Calculated properties

| compound | space group | method | layer height h from lowest to highest nucleus [Å] | layer-to-layer distance in the crystal [Å] | shortest interlayer contact [Å] |
|---|---|---|---|---|---|
| PO₂ | P2₁/m, monoclinic | r2SCAN+rVV10 | 2.73 | 5.03 | 3.12 |
| Ba₃Ni | Cmmm, orthorhombic | r2SCAN+rVV10 | 4.18 | 6.84 | 4.18 |